First-principles data

Q: What does r2SCAN meta-GGA give for spinel MgRh2O4 (space group Fd-3m) (at 300 K)?
A: The heat-carrier mean free path (median) is 210 nm, the median vg (heat carriers) is 3.4 km s⁻¹ and the τ_median of heat-conducting phonons is 53 ps.

Task: estimate the r2SCAN meta-GGA result for WSr3Te5 (space group P-1, no. 2).
Answer: D_calc 5.76 g/cc, signed distance to the hull of all other phases (positive above) 56 meV atom⁻¹, cohesive energy per atom 4.09 eV/atom and DOS at the Fermi level 0.07 per eV per atom

Task: estimate the r2SCAN meta-GGA result for Al2In3AsSb4 (space group Imm2, no. 44).
Answer: theoretical smallest valence-to-conduction band gap at the same k-point 0.531 eV

Q: What does r2SCAN meta-GGA give for CoFe14Mn (space group Cmmm, no. 65)?
A: The elastic stiffness C11 is 220 GPa, the elastic stiffness C12 is 144 GPa, the elastic stiffness C13 is 146 GPa, the elastic stiffness C22 is 292 GPa, the elastic stiffness C23 is 69.6 GPa and the elastic stiffness C33 is 299 GPa.

Task: estimate the r2SCAN meta-GGA result for Al3Pt12Fe (space group P4/mmm, no. 123).
Answer: N(EF) 0.69 per eV per atom

Q: What does r²SCAN+rVV10 give for orthorhombic Sc2Se3(001) on a rhombohedral CaCN2(01-12) substrate?
A: The interface separation energy is 1.01 J/m2, the shortest nearest-neighbor distance across the interface is 2.42 Å and the interface dipole Δ is 1.96 eV.

Q: What does r2SCAN meta-GGA give for TaZnGa2 (space group I-4m2)?
A: The unscreened Drude ħω_p is 4.76 eV, the lowest plasmon energy is 16.10 eV, the opaque-surface solar absorptance α_sol is 51 %, the VLT (10 nm film) is 28 %, the width of the energy range where the principal components of Re ε differ in sign is 0.00 eV and the average interband dielectric loss factor ε″ over the 800–2500 nm band is 14.

Task: estimate the r2SCAN meta-GGA result for ZrIr7 (space group Fm-3m).
Answer: modulus of elasticity in shear 204 GPa, modulus of elasticity 508 GPa, lateral contraction ratio ν 0.24, D_calc 20.1 g/cc, bulk modulus of elasticity 330 GPa and A^U 0.30

Q: What does r²SCAN+rVV10 give for GaLiNa2I4 (space group P2/m, no. 10)?
A: The splitting of the top two valence bands is 1.14 eV.

Task: estimate the r2SCAN meta-GGA result for MnNbHf (space group I4mm, no. 107).
Answer: reflectivity (450 nm) 62 %, reflectivity (550 nm) 57 %, reflectivity (633 nm) 58 % and reflectivity (650 nm) 58 %

Task: estimate the r2SCAN meta-GGA result for Ru3Ni3Nb2 (space group Pmmm, no. 47).
Answer: L* value 85, CIE 1976 a* coordinate -1, CIE b* 1 and colour coordinate C* (CIELAB) 1

Task: estimate the r2SCAN meta-GGA result for Sn2IrCa (space group Cmcm, no. 63).
Answer: ε2 at 3 eV excluding the intraband (Drude) term 13 and ε2 at 5 eV excluding the intraband (Drude) term 8.6

Q: What does Boltzmann equation in PET-MAD, on a structure that the potential relaxed and DFT didn't give for WLa6O12 (space group R-3, no. 148) (temperature: 300)?
A: The directionally averaged lattice contribution to the thermal conductivity at 300 K (MLFF + BTE) is 2.90 W/(m K), the lattice thermal conductivity along the most conductive direction at 300 K from the Boltzmann transport equation with a machine-learned potential is 3.37 W/(m K), the lattice thermal conductivity along the least conductive direction at 300 K (BTE, machine-learned potential) is 2.67 W/(m K), the κL,max/κL,min at 300 K (MLIP, BTE) is 1.26, the Tr(κL)/3 of the isotope-pure crystal at 300 K from the phonon Boltzmann equation with an ML interatomic potential is 2.90 W/(m K) and the average phonon broadening relative to mode frequency at 300 K from the BTE with a machine-learning force field is 3.40 %.

Task: estimate the CAM-B3LYP result for B7P2As3Sb2 (space group R3m, no. 160) ((11-20) biaxial strain, ε∥ = +3.6%, ε⊥ = 0).
Answer: theoretical Eg 3.6 eV

As measured, SrO (Fm-3m) has a bulk modulus of 89.28 GPa (298 K, isothermal).
Task: estimate the vdW-DF2 result for B1 SrO.
Answer: B0 83 GPa

Task: estimate the r²SCAN+rVV10 result for a Zn2Si2SbAs3(210) slab (space group C2, no. 5).
Answer: specific surface energy 0.9 J/m2

Task: estimate the r2SCAN meta-GGA result for GaPd2Y (space group Pnma, no. 62).
Answer: N(EF) 0.57 per eV per atom

Q: What does r²SCAN+rVV10 give for SiSe (space group Imma)?
A: The in-plane electron mass is 0.20 mₑ, the electron density-of-states effective mass is 1.1 mₑ, the conduction-band effective DOS at 300 K is 2.8e+19 cm⁻³, the gap to the next-higher conduction band is 1.23 eV, the hole effective mass mh* is 0.47 mₑ and the in-plane hole mass is 0.36 mₑ.

Q: What does HSE06, intrinsic part, bands filled at 300 K give for BiSnGa (space group I4mm, no. 107)?
A: The σSH (HSE06) is 1374 ħ/e S/cm and the unconventional spin Hall conductivity (HSE06, spin polarisation along the spin flow) is 307 ħ/e S/cm.

Q: What does r2SCAN meta-GGA give for 121Sb Mössbauer spectroscopy of Li8Sb2Po (space group Immm, no. 71)?
A: The isomer shift (IS) at the Sb site relative to InSb is 1.97 mm/s, the Sb quadrupole coupling constant is 1.89 mm/s, the Vzz at the Sb nucleus is -4.31 ×10²¹ V/m² and the ηQ(Sb) is 0.83.

Q: What does r2SCAN meta-GGA give for Cs2YNpO6 (space group R-3m)?
A: The Vzz at the Y nucleus is -0.24 ×10²¹ V/m² and the ηQ(Y) is 0.00.

Task: estimate the HSE06 hybrid DFT result for Ag2KCl3 (space group Cmcm, no. 63).
Answer: theoretical Eg 3.3 eV

Task: estimate the r²SCAN+D3(BJ)-ATM result for CuW2Ta3 (space group P4/mmm, no. 123).
Answer: theoretical Eg 0.0 eV

Task: estimate the r²SCAN+rVV10 result for CaSb2F12 (space group P-1, no. 2).
Answer: B0 20 GPa

Q: What does r²SCAN+rVV10 give for HfZrPt2Se4Te4 (space group C2/m)?
A: The B0 is 36 GPa.

Task: estimate the r²SCAN+rVV10 with HSE06 band edges result for zircon-type HfSiO4(110)/orthorhombic GaO2H(100).
Answer: VBM of HfSiO4 relative to GaO2H 0.36 eV and CBM of HfSiO4 relative to GaO2H 2.13 eV

Q: What does r²SCAN+rVV10 with HSE06 band edges give for cubic InAs(100)/zinc-blende ZnTe(100), lattice match 2?
A: The VBM of InAs relative to ZnTe is -0.14 eV.

Task: estimate the DFT (PBEsol) result for Al4N3P (space group P-43m, no. 215).
Answer: minimum optical phonon frequency ω_min at the Γ point (imaginary modes negative) 236.3 1/cm, isotropic average of the lattice thermal conductivity tensor at 300 K 64.85 W/(m K) and isotropic average of the lattice thermal conductivity tensor at 300 K in the absence of isotopic disorder 64.86 W/(m K)

Task: estimate the r²SCAN+rVV10 result for ReHgK2Cl8 (space group P2/m, no. 10).
Answer: potassium 3p occupation number per atom 6.0, occupied K 3p band center relative to the valence band maximum -12.58 eV, mercury 5d occupation number per atom 9.9, occupied Hg 5d band center relative to the valence band maximum -6.50 eV, rhenium 5d occupation number per atom 4.9 and occupied Re 5d band center relative to the valence band maximum -2.97 eV

Q: What does r²SCAN+rVV10 give for I4/mmm Ba2ZrS4(110) on Fd-3m La2Hf2O7(110)?
A: The interface separation energy is 0.67 J/m2, the shortest nearest-neighbor distance across the interface is 1.99 Å and the interface dipole Δ is 1.43 eV.

Q: What does r2SCAN meta-GGA give for NdNiSb2 (space group P4/nmm)?
A: The E_f is -0.8 eV/atom.

Q: What does r2SCAN meta-GGA give for CsCl-type CdSc?
A: The elastic stiffness C11 is 94.9 GPa, the elastic stiffness C12 is 62.9 GPa and the elastic stiffness C44 is 63.4 GPa.